DFT results

We ran DFT (r2SCAN) on orthorhombic Mo3NbTi2 (Cmmm, No. 65) and found that its distance to the convex hull is 73 meV atom⁻¹, its cohesive energy (E_coh) is 5.50 eV atom⁻¹, its density of states at the Fermi level is 1.38 per eV per atom, its band value of the electronic specific heat coefficient is 19.56 mJ/(mol K²) and its theoretical density is 8.22 g/cc.